DFT results

Crystal; Space group; Case; Functional; Remark; Result
NaNd₂O₆Os; P2₁/c, no. 14; -; r2SCAN; -; "mean Bader basin volume (Na) 7.0 Å³; mean Bader basin volume (Nd) 16.4 Å³; mean Bader basin volume (Os) 10.5 Å³; mean Bader basin volume (O) 13.3 Å³"
AsBa₂GaSn; P2₁/m, no. 11; hole-type charge carriers; HSE06 + SOC; -; "Seebeck coefficient at 300 K (doping 1e+18 per cm³) 332 μV/K; Seebeck coefficient at 300 K (doping 1e+19 per cm³) 178 μV/K; Seebeck coefficient at 300 K (doping 1e+20 per cm³) 60 μV/K"
C₁₅H₁₇AgN₂O₂S; P-1, no. 2; -; r2SCAN+rVV10; -; "bulk over shear modulus 1.88; longitudinal sound speed 3.48 km/s; transverse sound speed 1.94 km/s; mean sound speed 2.16 km/s; Debye temperature 302 K; minimum lattice thermal conductivity 0.91 W/(m K)"
P6/mmm TaB2(10-11) on Fm-3m NiO(100); -; -; r2SCAN+rVV10; this method failed a lab check: work of separation; work of separation 1.74 J/m²